SrTmCuFeO5 in P4mm | r2SCAN+U | modulus of rigidity 67 GPa | Young's modulus 173 GPa